DFT results

* Sr2CuO2(CO3) (I4/m): r²SCAN V/N 12.7 Å³/atom
* TaPtCu (P6̄m2, hexagonal): r2SCAN+rVV10 V/N 14.6 Å³/atom